Simulation summary

- La2CoZnBi (No. 123): r²SCAN+rVV10 shear modulus of elasticity 34.7 GPa, E-modulus 88.7 GPa, Poisson ratio (ν) 0.28, ρ_calc 7.97 g cm⁻³, modulus of hydrostatic compression 65.3 GPa, universal anisotropy index A^U 0.40
- OsAl2 (No. 139): r2SCAN shear modulus of elasticity 157 GPa, E-modulus 376 GPa
- Co3Ni4Pd (No. 12): r2SCAN shear modulus of elasticity 83.6 GPa, E-modulus 221 GPa, Poisson ratio (ν) 0.32, ρ_calc 9.57 g cm⁻³, modulus of hydrostatic compression 203 GPa, universal anisotropy index A^U 2.6
- Gd2ZrO5 (No. 14): r2SCAN shear modulus of elasticity 73 GPa, E-modulus 190 GPa
- NaAuBr4·2H2O (No. 62): r²SCAN+rVV10 shear modulus of elasticity 6.8 GPa, E-modulus 18.1 GPa, Poisson ratio (ν) 0.33, ρ_calc 4.43 g cm⁻³, modulus of hydrostatic compression 17.3 GPa, universal anisotropy index A^U 3.0
- KLaTeSe (No. 160): r²SCAN+rVV10 shear modulus of elasticity 20 GPa, E-modulus 49 GPa
- ZrGe (Pnma): r2SCAN shear modulus of elasticity 75 GPa, E-modulus 190 GPa
- double perovskite La2MgSnO6: r2SCAN shear modulus of elasticity 77.7 GPa, E-modulus 198 GPa, Poisson ratio (ν) 0.28, ρ_calc 6.61 g cm⁻³, modulus of hydrostatic compression 147 GPa, universal anisotropy index A^U 0.11
- Sr3In4Al2 (No. 12): r2SCAN shear modulus of elasticity 27.6 GPa, E-modulus 67.2 GPa, Poisson ratio (ν) 0.22, ρ_calc 4.91 g cm⁻³, modulus of hydrostatic compression 38.0 GPa, universal anisotropy index A^U 0.52
- antiperovskite MgCo3C: r2SCAN shear modulus of elasticity 107 GPa, E-modulus 269 GPa, Poisson ratio (ν) 0.25, ρ_calc 6.62 g cm⁻³, modulus of hydrostatic compression 183 GPa, universal anisotropy index A^U 0.25
- InBS2 (No. 166): r2SCAN shear modulus of elasticity 11.0 GPa, E-modulus 27.7 GPa, Poisson ratio (ν) 0.27, ρ_calc 3.77 g cm⁻³, modulus of hydrostatic compression 19.1 GPa, universal anisotropy index A^U 4.1
- CaPbBi2Mn4Al2O16 (Pm): r²SCAN+U+rVV10 shear modulus of elasticity 56 GPa, E-modulus 146 GPa